Computed values

According to r2SCAN, a neutral Ga-on-In antisite (site 1 of 4) in In4Ga2N5As (P1) (supercell of 24 atoms) has a density of states within about 0.4 eV of the Fermi level of 0.070 states/eV per atom.

According to LDA, Hf2Zr2Al2C5 (Cm) has a density of states within about 0.4 eV of the Fermi level of 0.317 states/eV per atom.

According to PBEsol, AlInGa4P2Sb4 (Cm) has a density of states within about 0.4 eV of the Fermi level of 0.081 states/eV per atom, a shear modulus (Hill average) of 29.56 GPa, a Young's modulus (Hill average) of 75.34 GPa, a highest zone-centre vibration of the computed cell of 340.2 cm⁻¹, an energy of mixing from InGa2PSb2 and AlGa2PSb2 in the P3m1 structure of 0.588 meV/atom and a Poisson's ratio (Hill average) of 0.274.

At the PBEsol level, CaFe7O12 (Im-3) (in the unit cell of CaZn7O12) shows a density of states within about 0.4 eV of the Fermi level of 0.977 states/eV per atom, a spin polarisation near the Fermi level of -65.90 % and a largest spin moment on one atom of 2.820 μB.

According to PBEsol, Y2CuGeBi (P63/mmc) has a density of states within about 0.4 eV of the Fermi level of 0.275 states/eV per atom.

At the PBEsol level, NbSi (F-43m) shows a density of states within about 0.4 eV of the Fermi level of 1.001 states/eV per atom and an energy relative to the Cmmm structure of 1390 meV/atom.

According to GAM, La8As2PNS3 (C2/m) has a density of states within about 0.4 eV of the Fermi level of 1.131 states/eV per atom and an energy of mixing from La8P3NS3 and La8As3NS3 in the R-3m structure of 2.844 meV/atom.

According to r2SCAN+rVV10, Pb incorporated on the Ta sublattice in 2H-TaSe2 (P63/mmc) (with 5.56% lead) (remark: doubtful: the cells may differ in a second way, such as a distortion that only some of them made, so their differences needn't come from the stated change) has a density of states within about 0.4 eV of the Fermi level of 0.546 states/eV per atom.

According to r2SCAN, PdAgF4 (P21/c) (remark: doubtful: a missing or small moment may come from starting with too little spin, or none) has a density of states within about 0.4 eV of the Fermi level of 0.351 states/eV per atom.

According to PBEsol, Ti substituting for Sc (site 1 of 3) in YSc3Cu4 (P4/mmm) (1 in 12) has a density of states within about 0.4 eV of the Fermi level of 0.875 states/eV per atom.

At the HSE06 level, SrNiAl2 (Cmcm) shows a density of states within about 0.4 eV of the Fermi level of 0.384 states/eV per atom.

At the MS2 level, RuRh2Ga3 (P-3m1) shows a density of states within about 0.4 eV of the Fermi level of 0.224 states/eV per atom.

According to PBEsol, a neutral Zr-on-Nb antisite in ZrNbN2 (P63mc) (32-atom cell) has a density of states within about 0.4 eV of the Fermi level of 0.374 states/eV per atom.

According to PBEsol, Ga incorporated on the Al sublattice (12-fold site) in Al3C (R-3m) (on 1 of 21 sublattice sites) has a density of states within about 0.4 eV of the Fermi level of 0.242 states/eV per atom.

At the vdW-DF-cx level, Co6Fe3Al2In (Immm) shows a density of states within about 0.4 eV of the Fermi level of 0.536 states/eV per atom, a spin polarisation near the Fermi level of -17.25 % and a largest spin moment on one atom of 2.751 μB.

At the WC level, SrCaNi8Sn4 (I422) (+2.4% biaxial strain in the (110) plane) shows a density of states within about 0.4 eV of the Fermi level of 0.758 states/eV per atom.

At the LDA level, the neutral S vacancy (site 3 of 4) in NbSnPt2S8 (C2/m) (supercell of 24 atoms) shows a density of states within about 0.4 eV of the Fermi level of 0.329 states/eV per atom.

According to mTASK, Ta2Al3 (C2/m) has a density of states within about 0.4 eV of the Fermi level of 0.346 states/eV per atom.

According to sX-LDA, LaPd6Si4 (P-6m2) has a density of states within about 0.4 eV of the Fermi level of 0.405 states/eV per atom.

At the r2SCAN level, rock-salt AgF (Fm-3m) shows a density of states within about 0.4 eV of the Fermi level of 0.614 states/eV per atom.

According to r2SCAN+SOC, 1T-PdTe2 has a density of states within about 0.4 eV of the Fermi level of 0.457 states/eV per atom.

At the PBEsol level, Ni2ZrTi (Pm) (1 + 1 superlattice) shows a density of states within about 0.4 eV of the Fermi level of 0.905 states/eV per atom.

According to HSE06, FeCo3Si4 (R3) has a density of states within about 0.4 eV of the Fermi level of 0.123 states/eV per atom, a spin polarisation near the Fermi level of 97.43 % and a largest spin moment on one atom of 1.102 μB.

According to r2SCAN, LaCoGe2Si (I4mm) has a density of states within about 0.4 eV of the Fermi level of 0.359 states/eV per atom.

At the HSE06 level, W5MoNi2 (P-4m2) shows a density of states within about 0.4 eV of the Fermi level of 0.790 states/eV per atom, a shear modulus (Hill average) of 134.8 GPa, a Young's modulus (Hill average) of 351.4 GPa, an elastic constant C11 of 592.1 GPa, an elastic constant C12 of 148.2 GPa and an elastic constant C13 of 153.0 GPa.

At the HSE06 level, Sn substituting for Mg (site 3 of 3) in Mg3NbIr4 (P4/mmm) (1 in 12) shows a density of states within about 0.4 eV of the Fermi level of 0.144 states/eV per atom.

At the GAM level, W3RuS4 (P-1) shows a density of states within about 0.4 eV of the Fermi level of 0.494 states/eV per atom.

At the r2SCAN level, Ni incorporated on the Pd sublattice (9-fold site) in CaPd4Ga6 (P-6m2) (on 1 of 12 sublattice sites) shows a density of states within about 0.4 eV of the Fermi level of 0.336 states/eV per atom.

According to LDA, Pt5In (C2/m) has a density of states within about 0.4 eV of the Fermi level of 0.922 states/eV per atom.

According to HSE06, BaSr3Pd (Pm-3m) has a density of states within about 0.4 eV of the Fermi level of 0.721 states/eV per atom.

According to r2SCAN, Ba3Fe2S6 (I4/mmm) (remark: not the ground state) has a density of states within about 0.4 eV of the Fermi level of 0.407 states/eV per atom, a spin polarisation near the Fermi level of -70.43 % and a largest spin moment on one atom of 3.627 μB.

At the HSE06+D3(BJ) level, C12H12Br2Cl2AgN2 (P-1) shows a density of states within about 0.4 eV of the Fermi level of 0.091 states/eV per atom.